Computed values

formula, symmetry, theory, remark, magnetic moment [μB per formula unit]
GaAgTe2, P-4m2, DFT-r2SCAN, -, 0.00
CuSmSb2, P4/nmm, DFT-HSE06, other calculations of this phase find no net moment, 5.74